Simulation summary

According to r2SCAN shifted to the HSE06 gap, Ba3SrTa2O9 (P-3m1) has a refractive index in the long-wavelength limit of 1.99, an ε_∞ of 3.96, a RI at 589 nm of 2.03, a Δn (long-wavelength limit) of 0.027, a birefringence at 589 nm of 0.029 and a constringence of 36.